DFT results

* KNaHF (space group R3m): r2SCAN+rVV10 unit cell volume (hexagonal axes, 12 atoms) 193.1 Å³, volume per atom 16.09 Å³
* GeSi4C5 (space group P3m1): PBE conventional cell volume (10 atoms) 109.1 Å³
* ScTaN2 (space group R3m): OFR2 volume of the unit cell (hexagonal axes) 130.2 Å³, number of formula units Z 3
* RhCu2Al (space group P4/mmm): vdW-DF cell volume V 54.44 Å³, number of formula units Z 1